crystal & symmetry & system & theory & surface electron affinity [eV] \\
\hline
rhombohedral Ge7 P12 Sr1 & R3̄ & (101̄1) surface plane, Sr-terminated, with Ge beneath, from the bulk band edges & HSE & 2.38 \\
Ce4NS3Cl3 & Cmc21 & (110) surface, ending in S over 2 Cl, from the bulk band edges & r²SCAN & 3.66 \\